Hf5In3 (space group P4/mmm) was studied in r²SCAN, where its average volume per atom equals 21.9 Å^3/atom.

Ca₂SrBaAs₂O (space group I4mm) was studied in MACE-MPA-0+D3(BJ) (machine-learned potential), where its enthalpy of formation equals -1.84 eV atom⁻¹.

SnInTi₂ (space group P4/mmm) was studied in r²SCAN, where its average volume per atom equals 19.3 Å^3/atom.

Within HSE06, CCl3F (space group Pbca) is found to have a calculated band-gap energy of 6.33 eV.

Within r²SCAN, InNbPd₂ (space group P4/mmm) is found to have a quadrupole asymmetry parameter for indium of 0.00, a magnitude of the In quadrupole coupling constant of 53.3 MHz and a position of the highest-frequency peak in the indium NQR spectrum of 8.88 MHz.

Zr3NbSb (space group C2/m) was studied in r²SCAN, where its interband contribution to ε2 at 3 eV equals 15 and its interband contribution to ε2 at 5 eV equals 11.

Within r²SCAN, Cu6Zn2Ge (space group P-1) is found to have a magnitude of the Ge quadrupole coupling constant of 12.7 MHz and a position of the highest-frequency peak in the germanium NQR spectrum of 2.11 MHz.

rhombohedral perovskite CuLaO₃ was studied in LDA, where its electronic DOS in a window of about ±0.2 eV centered on the Fermi energy equals 0.273 states/eV per atom.

Within rVV10, Si₂GeSSe₅ (space group P3m1) is found to have an elastic constant C44 of 8.95 GPa and a VRH Poisson's ratio of 0.272.

Within r²SCAN, BaPt2P3 (space group P21/c) is found to have a B/G of 2.69, a longitudinal sound velocity vL of 4.35 km/s, a shear-wave speed cs of 2.17 km/s, a vm of 2.43 km/s, a Debye temperature θD of 256 K and a glass limit of κ_lat of 0.60 W/m·K.

Within r²SCAN, Cu₂CeGe₂ (space group I4/mmm) is found to have an average volume per atom of 17.6 Å^3/atom.

RuPuSrO₆ (space group P3̄1c) was studied in r²SCAN, where its convex hull distance ΔE_hull equals 70 meV per atom, its atomisation energy per atom equals 5.52 eV atom⁻¹, its volumetric mass density equals 6.48 g/cm³ and its E_form (SOC) equals -2.406 eV atom⁻¹.

Within r²SCAN, Na2MnScS4 (space group P2/m) is found to have a spontaneous magnetization of 0.30 T and a spin polarization P at the Fermi energy of 100 %.

Within r²SCAN, TaTi₃C₂ (space group R3̄m) is found to have a plasma energy of 3.75 eV, a Fermi-surface rms average of vF of 3.08 ×10⁵ m/s, a product of resistivity and mean free path of 12.0 ×10⁻¹⁶ Ω m², a lowest Drude plasma frequency of 3.66 eV, a plasma frequency along the direction where it is highest of 3.94 eV and a resistivity scaling figure of merit ρλ for the best axis of 10.3 ×10⁻¹⁶ Ω m².

Within r²SCAN, Ni2CuZn (space group Pmma) (remark: the magnetic order is undecided) is found to have a total magnetic moment per atom of 0.14 μ_B/atom.

MoY₆O₁₂ (space group R3̄) was studied in r²SCAN, where its Fröhlich electron-phonon coupling parameter for holes equals 4.98, its polaron binding energy Ep (holes) equals 373 meV and its average LO phonon energy equals 69 meV.

Within HSE06, Zr₆Sr₅BaO₁₈ (space group P6̄m2) is found to have an enthalpy of formation of -3.31 eV atom⁻¹.

Within r2SCAN with spin–orbit coupling, holes in CaZnGe (space group P-6m2) (remark: The undoped crystal's own electrons and holes change the coefficient by 10 μV/K or more up to 10²¹ per cm³ at 300 K, up to 10²¹ at 600 K and up to 10²¹ at 900 K, and the second set's often at heavier doping and lower temperature too. Those values, of which some even have their sign reversed, hang on the overlap, and on giving electrons and holes the same relaxation time. r2SCAN can close a real gap. HSE06 gives these bands no gap) is found to have a Seebeck coefficient S at T = 900 K and doping concentration 1e+18 cm⁻³ of 3 μV K⁻¹, a Seebeck coefficient S at T = 900 K and doping concentration 1e+19 cm⁻³ of 3 μV K⁻¹, a Seebeck coefficient S at T = 900 K and doping concentration 1e+20 cm⁻³ of 4 μV K⁻¹ and a Seebeck coefficient S at T = 900 K and doping concentration 1e+21 cm⁻³ of 20 μV K⁻¹.

Within r²SCAN, Zr6BSb2 (space group P-62m) is found to have a density of states at the Fermi level with spin-orbit coupling of 0.31 per eV per atom.

Within rev-vdW-DF2, Sn₃TiS₇Te (space group P3m1) is found to have an electronic DOS in a window of about ±0.4 eV centered on the Fermi energy of 0.337 states/eV per atom.

Within r²SCAN, TlSe-type In₀.₅Ga₀.₅Te (space group I4/mcm) is found to have an enthalpy of formation of -0.36 eV atom⁻¹.

Within mBEEF, V_Zn[0] in ordered Hf₀.₅Zr₀.₅Zn₂ (space group F4̄3m) (24 atoms per supercell) is found to have an electronic DOS in a window of about ±0.4 eV centered on the Fermi energy of 0.965 states/eV per atom.

a (1 1 1)-oriented Zn₂Sr₂As₃ surface (space group C2/m) (outermost layer Sr, subsurface Zn) was studied in r²SCAN, where its calculated band gap energy at the crystal face equals 0.34 eV.

Within optB88-vdW+U, Au2Al2SeS3 (space group C2) (on the lattice of Ag2Al2SeS3) is found to have a calculated band-gap energy of 1.71 eV.